Calculated properties

r²SCAN run on Zr2Pt2GaSb [I-42d] finished: ΔE(VB1–VB2) = 0.00 eV
r²SCAN with spin–orbit coupling run on In3AlN4 [No. 8], mobile holes (h⁺) (remark: The undoped crystal's own electrons and holes change the coefficient by 10 μV/K or more up to 10¹⁹ per cm³ at 900 K, and the second set's often at heavier doping and lower temperature too. Those values, of which some even have their sign reversed, hang on the gap, and on giving electrons and holes the same relaxation time. r2SCAN usually makes a gap too narrow. HSE06 gives these bands a gap of 1.42 eV) finished: thermoelectric power (TEP) at 600 K with doping of 1e+18 per cubic centimetre = 665 μV/K, thermoelectric power (TEP) at 600 K with doping of 1e+19 per cubic centimetre = 474 μV/K, thermoelectric power (TEP) at 600 K with doping of 1e+20 per cubic centimetre = 289 μV/K, thermoelectric power (TEP) at 600 K with doping of 1e+21 per cubic centimetre = 154 μV/K
PBEsol+DMFT run on MgFe6P4 [No. 187] finished: largest long-lived d-shell local moment in the paramagnetic state = 0.405 Bohr magnetons, largest instantaneous d-electron local moment = 1.725 Bohr magnetons
r²SCAN+rVV10 run on Rb2LiLuCl6 [Fm-3m] finished: Bader volume averaged over Rb sites = 28.2 Å^3, Bader volume averaged over Li sites = 3.6 Å^3, Bader volume averaged over Lu sites = 12.8 Å^3, Bader volume averaged over Cl sites = 31.5 Å^3